First-principles data

Q: What does DFT (PBEsol) give for Rh4Cu3NiAl4 (Amm2)?
A: The unit cell volume is 367.3 Å³, the number of formula units Z is 2 and the volume per atom is 15.30 Å³.